Computed values

## Zn-doped InP (1×10¹⁵ cm⁻³) under +0.6% strain
VASP (r2SCAN) results
remark: the next with an even envelope
ΔE to the next level: 27.8 meV

## Ge-doped GaAs (1×10¹⁵ cm⁻³) under +0.4% strain
VASP (r2SCAN) results
remark: the next with an even envelope
ΔE to the next level: 16.3 meV